Simulation summary

## rhombohedral La2RhBr2 (R-3m)
r2SCAN+D3 results
E_form: -1.5 eV/atom

## Zr2S (P-3m1)
r2SCAN+rVV10 results
E_form: -1.3 eV/atom